Calculated properties

La₅Ga₃ (space group P4/ncc); DFT (r2SCAN); shortest Ga–Ga bond length 2.65 angstrom; minimum lanthanum–gallium bond distance d_min 3.11 angstrom
monoclinic WO₃ (space group P2₁/c); DFT (r2SCAN); theoretical density 7.18 g/cm³ [experiment: density = 7.2 g/cm³ (monoclinic)]
Sc₄In₂O₉ (space group P3̄c1), vacancy on the Sc sublattice, Wyckoff position 4d (1/3, 2/3, 0.31); r2SCAN with HSE06 band edges; zero-phonon line for electron capture in charge state -2 3.55 eV; reorganization energy for electron capture by the q = -2 defect 1.18 eV; mean phonon energy ħω for electron capture at q = -2 59 meV; S (Huang–Rhys, lower bound) for e⁻ capture at q = -2 20.2; classical electron capture barrier for charge state -2 1.18 eV; vertical emission energy for radiative electron capture by the -2 state 2.37 eV
Ti3Fe2Ga (space group P4/mmm); DFT (r2SCAN); ħω_p 3.08 eV; RMS Fermi velocity 3.57 ×10⁵ m/s; ρ0λ product 20.2 ×10⁻¹⁶ Ω m²; lowest Drude plasma frequency 1.36 eV; ωp,max 3.65 eV; ρλ product along the best axis 14.7 ×10⁻¹⁶ Ω m²
Sr2GaSbP (space group P21/m); r2SCAN+rVV10; colour parameter L* 62; CIE 1976 a* coordinate 1; color parameter b* -4; chroma C* 4
Ca₂Au₃ZnGa₄ (space group P4̄m2); DFT (r2SCAN); colour parameter L* 85; CIE 1976 a* coordinate -5; color parameter b* 6; chroma C* 8
SrPbH₂O₂ClBr (space group P3m1), -0.8% strain applied along the [112̄0] axis; hybrid DFT (HSE06); theoretical band gap 4.09 eV
SrZnSbF (space group P4/nmm); HSE06+SOC; S_undoped(300 K) with DOS scattering -470 μV/K; S_undoped(600 K) with DOS scattering -297 μV/K; S_undoped(900 K) with DOS scattering -238 μV/K
GaS (space group P6̄m2), substitutional O on the S site, most favourable growth environment for this defect, position 2i, (x, y, z) = (2/3, 1/3, 0.15); r2SCAN+rVV10 with HSE06 band edges; E_form at the VBM (q = 0) 0.70 eV; E_form at the VBM (q = -1) 3.20 eV
Mg6ZnGa (space group Amm2); DFT (r2SCAN); colour parameter L* 95; CIE 1976 a* coordinate 0.00; color parameter b* -1; chroma C* 1
MgCdS2 (space group Cm), at 300 K; DFT (r2SCAN); κ_lat (a axis) 7.0 W m⁻¹ K⁻¹; b-axis lattice thermal conductivity 9.9 W m⁻¹ K⁻¹; LTC along the c-axis 7.4 W m⁻¹ K⁻¹
NaCuHfS₃ (space group P2₁/m); r2SCAN shifted to the HSE06 gap; refractive index extrapolated to infinite wavelength 2.54; optical dielectric constant 6.45; RI at 589 nm 2.78; Δn (long-wavelength limit) 0.294; birefringence Δn at 589 nm 0.425; absorption threshold for vertical transitions at α = 1 μm⁻¹ 2.25 eV
La₅Ga₂Sn₅ (space group C2/m); DFT (r2SCAN); imaginary part of the interband dielectric function at 3 eV 14; imaginary part of the interband dielectric function at 5 eV 8.3
BiGe5Te4 (space group I4/mmm); r2SCAN+rVV10 (remark: has imaginary modes); min. phonon freq. (imag. as negative) -111 cm⁻¹; max. phonon frequency 164 cm⁻¹
CaZn₂Ga₄ (space group C2/m); DFT (r2SCAN); ⟨V_Bader⟩(Ca) 13.9 Å³; ⟨V_Bader⟩(Zn) 16.8 Å³; ⟨V_Bader⟩(Ga) 20.4 Å³
Np(PO₄)F (space group C2/m); DFT (r2SCAN); electron effective mass at 5° from the c axis 20 m_0
WHfS₄ (space group Cmm2); rev-vdW-DF2; atomic volume 19.9 Å3/atom
Ba₃CdGe₂O₈ (space group P3̄m1); DFT (r2SCAN); conduction-band effective mass parallel to the ab plane 0.37 m_0; electron effective mass me* along the c direction 0.44 m_0
Ag₂AlBSe₄ (space group I4̄), H in an interstitial position, optimal growth conditions for forming the defect; r2SCAN with HSE06 band edges; E_form at the VBM (q = +1) 0.73 eV; E_form at the VBM (q = -1) 2.52 eV
Ag3RuBr7 (space group Cm); r2SCAN+rVV10; minimum ruthenium–bromine bond distance d_min 2.47 angstrom; minimum silver–bromine bond distance d_min 2.61 angstrom
Ca₃P₄O₁₃ (space group C2/c); DFT (r2SCAN); minimum phosphorus–oxygen bond distance d_min 1.49 angstrom; minimum calcium–oxygen bond distance d_min 2.31 angstrom
orthorhombic GeS; r2SCAN+rVV10; electric field gradient Vzz at Ge -9.06 ×10²¹ V/m²; Ge quadrupolar asymmetry parameter ηQ 0.28; absolute value of the nuclear quadrupole coupling constant of germanium 43.0 MHz; highest ν_NQR(Ge) 7.11 MHz; electric field gradient Vzz at S -6.31 ×10²¹ V/m²; S quadrupolar asymmetry parameter ηQ 0.06
Rb₂KAcF₈ (space group I4̄m2); DFT (r2SCAN); magnetization 0.098 T; spin polarization at EF -100 %
Pb₂Ti₄O₉F₂ (space group C2/m), evaluated at temperature T = 300 K; DFT (r2SCAN); 50% thermal conductivity accumulation frequency at 100 nm grain size 163 cm⁻¹; 90% thermal conductivity accumulation frequency at 100 nm grain size 438 cm⁻¹